{"formula": "LiAlSiGeO6", "sg": "P2", "xc": "G0W0+BSE", "Eb (lowest direct exciton) [eV]": 1.281, "E_opt (first bright exciton) [eV]": 6.888, "refractive index at 589 nm including excitonic effects": 1.543}
{"formula": "In0.5625Al0.3125Ga0.125As/InP heterostructure, pseudomorphic on InP(001)", "xc": "HSE06 with spin–orbit coupling", "conduction band offset Ec(InP) − Ec(In0.5625Al0.3125Ga0.125As) [eV]": 0.0260, "valence band offset Ev(In0.5625Al0.3125Ga0.125As) − Ev(InP) [eV]": 0.289, "calculated band gap Eg of In0.5625Al0.3125Ga0.125As [eV]": 1.07, "calculated band gap Eg of InP [eV]": 1.38}
{"formula": "BaRh3Sn2", "sg": "P6/mmm", "xc": "WC", "remark": "doubtful: it includes the strain energy of another functional's geometry", "formation energy from the elements [eV atom⁻¹]": -0.53}
{"formula": "PtAl4", "sg": "R-3m", "case": "on the lattice of NiAl4", "xc": "HSE06 hybrid DFT", "wavenumber of the lowest-lying optical phonon at the Brillouin zone centre (negative if imaginary) [cm-1]": 98.40}
{"formula": "YSc2Ag2", "sg": "P4/mbm", "xc": "r2SCAN meta-GGA", "principal EFG component Vzz at the Ag site [×10²¹ V/m²]": -7.56, "electric field gradient asymmetry η at the silver nucleus": 0.90}
{"formula": "ZnGeAs2(100) (I-42d)/MgAl2O4(100) (Fd-3m) stack", "xc": "r2SCAN+rVV10", "minimum interfacial distance [angstrom]": 1.88}
{"formula": "CaLaON", "sg": "P4/mmm", "case": "hole carriers", "xc": "r2SCAN with spin–orbit coupling", "remark": "The undoped crystal's own electrons and holes change the coefficient by 10 μV/K or more up to 10¹⁹ per cm³ at 600 K and up to 10²⁰ at 900 K, and the second set's often at heavier doping and lower temperature too. Those values, of which some even have their sign reversed, hang on the gap, and on giving electrons and holes the same relaxation time. r2SCAN usually makes a gap too narrow. HSE06 gives these bands a gap of 0.90 eV", "maximum S²σ/τ at 300 K [×10¹⁰ W/(m K² s)]": 6.6, "maximum S²σ/τ at 600 K [×10¹⁰ W/(m K² s)]": 27, "maximum S²σ/τ at 900 K [×10¹⁰ W/(m K² s)]": 57}
{"formula": "Ni2Ir", "sg": "C2/m", "xc": "r2SCAN meta-GGA", "compression modulus [GPa]": 246}